Computed values

[r2SCAN] LaNiRhSbP [#129]: E_hull = 23 meV/atom, E_coh = 5.02 eV atom⁻¹, N(E_F) = 0.40 per eV per atom, unrenormalized Sommerfeld coefficient γ_0 = 4.65 mJ/(mol K²), ρ = 8.00 g/cm^3, E_form (SOC) = -1.023 eV atom⁻¹
[r2SCAN] Nb₅Bi₄ [#87]: E_hull = 20 meV/atom, E_coh = 4.63 eV atom⁻¹, N(E_F) = 0.49 per eV per atom, unrenormalized Sommerfeld coefficient γ_0 = 10.35 mJ/(mol K²), ρ = 10.46 g/cm^3, E_form (SOC) = -0.005 eV atom⁻¹
[r2SCAN] Ti₆Ir₅Pd [#12]: E_hull = 18 meV/atom, E_coh = 6.53 eV atom⁻¹, N(E_F) = 0.59 per eV per atom, unrenormalized Sommerfeld coefficient γ_0 = 16.6 mJ/(mol K²), ρ = 12.55 g/cm^3, E_form (SOC) = -0.874 eV atom⁻¹
[r2SCAN] LaAlGe₂ [#63]: E_hull = 71 meV/atom, E_coh = 4.38 eV atom⁻¹, N(E_F) = 0.36 per eV per atom, unrenormalized Sommerfeld coefficient γ_0 = 3.36 mJ/(mol K²), ρ = 5.74 g/cm^3
[r2SCAN] BaPt₂Sn [#59]: E_hull = 46 meV/atom, E_coh = 4.99 eV atom⁻¹, N(E_F) = 0.42 per eV per atom, unrenormalized Sommerfeld coefficient γ_0 = 3.92 mJ/(mol K²), ρ = 10.34 g/cm^3, E_form (SOC) = -0.779 eV atom⁻¹
[r2SCAN] Sc₁₄ZrAl [#38]: E_hull = 72 meV/atom, E_coh = 4.11 eV atom⁻¹, N(E_F) = 0.97 per eV per atom, unrenormalized Sommerfeld coefficient γ_0 = 36.6 mJ/(mol K²), ρ = 3.22 g/cm^3
[r2SCAN] Y₂AgIn₂ [#12]: E_hull = 22 meV/atom, E_coh = 3.72 eV atom⁻¹, N(E_F) = 0.53 per eV per atom, unrenormalized Sommerfeld coefficient γ_0 = 6.20 mJ/(mol K²), ρ = 6.70 g/cm^3
[r2SCAN] Sr₃Ga₄Sn₂ [#12]: E_hull = 8 meV/atom, E_coh = 3.21 eV atom⁻¹, N(E_F) = 0.26 per eV per atom, unrenormalized Sommerfeld coefficient γ_0 = 5.49 mJ/(mol K²), ρ = 5.19 g/cm^3, E_form (SOC) = -0.624 eV atom⁻¹
[r2SCAN] ZrTaAs [#139]: E_hull = 30 meV/atom, E_coh = 6.37 eV atom⁻¹, N(E_F) = 0.45 per eV per atom, unrenormalized Sommerfeld coefficient γ_0 = 3.18 mJ/(mol K²), ρ = 10.44 g/cm^3, E_form (SOC) = -0.867 eV atom⁻¹
[r2SCAN] Ba₈Ru₃N₈ [#12]: E_hull = 30 meV/atom, E_coh = 4.50 eV atom⁻¹, N(E_F) = 0.44 per eV per atom, unrenormalized Sommerfeld coefficient γ_0 = 19.6 mJ/(mol K²), ρ = 5.81 g/cm^3
[r²SCAN+rVV10] AgCuPdBr₆ [#102]: E_hull = 34 meV/atom, E_coh = 2.66 eV atom⁻¹, N(E_F) = 0.38 per eV per atom, unrenormalized Sommerfeld coefficient γ_0 = 8.10 mJ/(mol K²), ρ = 5.59 g/cm^3
[r2SCAN] MgFeRh₂ [#123]: E_hull = 33 meV/atom, E_coh = 4.69 eV atom⁻¹, N(E_F) = 0.33 per eV per atom, unrenormalized Sommerfeld coefficient γ_0 = 3.12 mJ/(mol K²), ρ = 8.55 g/cm^3